| formula | symmetry | case | method | remark | result |
|---|---|---|---|---|---|
| Nb₂PdAu | P4/mmm, tetragonal | - | r²SCAN | - | principal component of the electric field gradient at the niobium site 1.26 ×10²¹ V/m²; absolute value of the nuclear quadrupole coupling constant of niobium 9.79 MHz; highest zero-field quadrupole resonance frequency of the Nb nuclei 1.58 MHz; principal component of the electric field gradient at the palladium site -3.98 ×10²¹ V/m²; EFG asymmetry (Pd) 0.00 |
| Zr₂TiS₆ | C2/m, monoclinic | - | r2SCAN+rVV10 | - | highest lattice vibrational frequency 371 cm-1; maximum ω_LO(Γ) 369 cm-1; phonon band center 222 cm-1; Debye temp. (from avg. phonon frequency) 426 K; maximum phonon gap 0 cm-1; zero-point energy (ZPE) 41.3 meV atom⁻¹ |
| In₂Te₂S | I4₁md, tetragonal | - | HSE | - | electronic dielectric constant 5.54; refr. index 2.35; double refraction 0.058; sub-gap reflectivity R 0.163; α_e 28.6 Å³ per formula unit |
| CaLa₂PtO₆ | P2₁/c, monoclinic | - | r²SCAN | - | highest lattice vibrational frequency 656 cm-1; maximum ω_LO(Γ) 653 cm-1; phonon band center 308 cm-1; Debye temp. (from avg. phonon frequency) 590 K; maximum phonon gap 60 cm-1; zero-point energy (ZPE) 57.2 meV atom⁻¹ |
| lead(IV) chloride | I4̄2m, tetragonal | - | HSE06+D3 | - | lowest ω_opt(Γ) (< 0 if imaginary) 48.49 cm-1 |
| a-SiB₂.₂₉₂N₀.₈₇₅ (mass density 2.446 g cm⁻³) | - | - | r2SCAN+rVV10 | a learned potential made the glass; the alloy has partly unmixed | Cahill minimum lattice thermal conductivity at room temperature 1.6 W/mK; Cahill minimum lattice thermal conductivity κ_min at high temperature 2.5 W/mK; longitudinal acoustic velocity 9.98 km s⁻¹; shear wave velocity 5.89 km s⁻¹ |
| Sr₃In₈Sn₃ | Immm, orthorhombic | - | r²SCAN | - | optical reflectivity R at 450 nm 69 %; optical reflectivity R at 550 nm 67 %; optical reflectivity R at 633 nm 65 %; optical reflectivity R at 650 nm 65 % |
| AgIn₅Se₄S₄ | P4̄2m, tetragonal | - | HSE06 with spin–orbit coupling | - | S_a (undoped, 900 K) -339 uV/K; intrinsic Seebeck coefficient along the c axis at 900 K -696 uV/K |
| MgCr2S4 | Fd-3m | - | r²SCAN | - | pressure derivative of the band gap -5.3 meV/GPa; theoretical ∂E_g/∂(ln V) 0.47 eV; theoretical V(∂E_g^dir/∂V) 1.05 eV; logarithmic volume derivative of the magnetic moment 0.37; bulk modulus 88.5 GPa |
| Ca₂NiIrZn | Imm2, orthorhombic | - | r²SCAN | - | real part ε_1 of the complex permittivity for 633 nm light -1.9; absorptive part ε_2 of the complex permittivity for 633 nm light 13 |
| In₂PBi | P3m1, trigonal | - | r²SCAN | - | average volume per atom 31.7 Å³ per atom |
| CeAu₂Cd | Fm3̄m, cubic | - | PET-OMat-S (machine-learned potential) | - | average volume per atom 22.4 Å³ per atom |
| Tl₂PuSe₃ | C2/m, monoclinic | - | r2SCAN+rVV10 | - | theoretical E_g 0.09 eV |
| alpha-MgCl2 | R-3m | holes | r2SCAN with spin–orbit coupling | - | (S²σ/τ)_max at room temperature 11 ×10¹⁰ W/(m K² s); (S²σ/τ)_max at T = 600 K 28 ×10¹⁰ W/(m K² s); (S²σ/τ)_max at T = 900 K 48 ×10¹⁰ W/(m K² s) |
| titanium aluminide/silicon(001) | - | - | r²SCAN | - | specific interfacial energy 0.312 J m⁻² |
| GaIn₂N₃ | Imm2, orthorhombic | - | HSE | - | E_onset (α = 10 μm⁻¹) 2.276 eV; R at 589 nm 20.30 %; RI at 589 nm 2.561; k at 589 nm 0.415; RI at 193 nm 2.490; k at 193 nm 1.050 |
| YbPdF₄ | I4/mcm, tetragonal | - | HSE | - | theoretical E_g 2.01 eV |
| RbF₂ | I4/mmm, tetragonal | +3% uniaxial strain along [100], other dimensions held | AM05 | - | DOS within ~0.2 eV of E_F 1.474 states/eV per atom; Fermi velocity averaged over the Fermi surface 1.081 10⁵ m/s; energy relative to the unstrained structure 2.310 meV atom⁻¹; stress along the uniaxial loading direction (positive for tension) 1.105 GPa |
| HgPb₂Cl₄ | C2/m, monoclinic | on the lattice of HgPb2Br4 | vdW-DF3-opt2 | - | theoretical minimum direct band gap 1.934 eV |
| Ti6CO2N3 | C2/m | - | r²SCAN | - | N(E_F) 0.45 per eV per atom |
| Ta₂MoGa(110) slab | P4/mmm, tetragonal | 4.7 Å film | rMS-RPBEl | - | work function 4.72 eV |
| Fe-Co-B-P metallic glass (18 at.% Co, 8 at.% B and 7 at.% P, balance Fe) | - | - | r²SCAN | a learned potential made the glass; this method failed its lab check | lattice thermal conductivity at room temperature 0.89 W/mK |
| BaPdZn₂ | R3̄m, rhombohedral | on the lattice of BaCuZn2 | GGA-PBEsol | - | DOS within ~0.2 eV of E_F 0.631 states/eV per atom; Fermi velocity averaged over the Fermi surface 4.786 10⁵ m/s; intraband plasma frequency ω_p (isotropic average) 4.815 eV; bare in-plane plasma frequency ω_p,ab 5.484 eV; Drude plasma energy ħω_p along the c axis 3.066 eV; ρ × λ (directional average) 13.68 10⁻¹⁶ Ω m² |
| SbO(PO₄) | C2/c, monoclinic | (001) surface, half a layer of Sb termination above O | r²SCAN | - | theoretical electronic band gap of the surface 2.76 eV |
| NiPdSn₂ | P3̄m1, trigonal | - | r²SCAN | - | net magnetic moment μ 0.00 μ_B/atom |
| ordered W₀.₅Mo₀.₅Si₂ | P4/mmm, tetragonal | - | the Boltzmann equation for a metal (r2SCAN, scaled by Ziman's formula, with PBEsol's spin-orbit correction) | - | ρ_ph(77 K) from Ziman's formula (r2SCAN, with any SOC correction) 1.21 μΩ-cm |
| RbSc2Cl6 | C2/m | - | r2SCAN+rVV10 shifted to the HSE06 gap | - | index of refraction at 589 nm for light polarized 26° from the c-axis 1.72; index of refraction at 24° to the a-axis for a wavelength of 589 nm 1.78; n (E ∥ b, λ = 589 nm) 2.21 |
| Cd₄MnSeS₄ | I4̄, tetragonal | - | r2SCAN+rVV10 | - | average volume per atom 24.9 Å³ per atom |
| Ti3VSe8 | R-3m | - | r2SCAN+rVV10 | - | average volume per atom 22.3 Å³ per atom |
| IrSiTe | P2₁/c, monoclinic | - | r²SCAN | - | square root of the a-axis mean-square displacement of Ir at 298 K 0.054 angstrom; rms displacement of Ir along the b axis at 298 K 0.053 angstrom; rms vibrational amplitude of iridium in the c direction at 298 K 0.053 angstrom; square root of the a-axis mean-square displacement of Si at 298 K 0.066 angstrom; rms displacement of Si along the b axis at 298 K 0.064 angstrom; rms vibrational amplitude of silicon in the c direction at 298 K 0.064 angstrom |
| Fe₅NiB₆ | Amm2, orthorhombic | Se-on-B substitution (site 1 of 4), 1 in 18 | r²SCAN | doubtful: the cell isn't fully relaxed | energy of substitution 5.01 eV |
| NiCu₃ | Pmmn, orthorhombic | - | r²SCAN | - | 44 component of the elastic stiffness tensor in Voigt notation 63.6 GPa; 55 component of the elastic stiffness tensor in Voigt notation 48.2 GPa; 66 component of the elastic stiffness tensor in Voigt notation 56.3 GPa |